orthorhombic RhAsSe (Pca21, orthorhombic) by DFT (r2SCAN) -> average electron effective mass 0.47 m_0